## ZnInGaO₄ (R3m)
DFT-r2SCAN results
axial thermal expansivity (1/a)(da/dT) at room temperature: 6.8 ppm/K
b-axis CTE at room temperature: 6.8 ppm/K
lattice thermal expansion coefficient (1/c)(dc/dT) at room temperature: 4.3 ppm/K